First-principles data

* BaAu2GaGe [I-4m2]: r2SCAN permittivity at 633 nm (ε1) -4.9, permittivity at 633 nm (ε2) 14
* Ba2GeSe5 [P21/c]: r2SCAN+rVV10 shifted to the HSE06 gap calculated onset above band gap 0.21 eV, onset of direct absorption at 10 per μm 2.48 eV, direct absorption at 589 nm 0.00 per μm, efficiency of an ideal solar cell 0.5 μm thick by direct absorption 15.8 %
* Mn3Co5Ni2 [P3m1]: PET-OMat-S (machine-learned potential) bulk modulus 126 GPa
* CrAs2 (chromium diarsenide) [Pnn2]: MACE-MPA-0+D3(BJ) (machine-learned potential) (remark: doubtful: it relaxed to a cell whose proportions differ from the given one's by over 8%) formation energy -0.14 eV/atom